Crystal	Symmetry	Method	⟨d⟩ from the Na site to its 6 NNs [Å]
NaN3	C2/m	DFT (r2SCAN)	2.478